LiHgIn3Sb4 (P-43m), start: HSE06 | G₀W₀@HSE06 with spin-orbit coupling | energy margin of the topological classification (G0W0) 0.23 eV | signed inversion gap at the G0W0 level (negative when bands are inverted) -0.23 eV | lasting inversion energy from one-shot GW -0.23 eV